Q: What does PET-OMat-S (machine-learned potential) give for GeVCSn (space group P3m1, #156) (remark: not the ground state)?
A: The cell volume V (4 atoms) is 74.45 Å³ and the volume per atom is 18.61 Å³.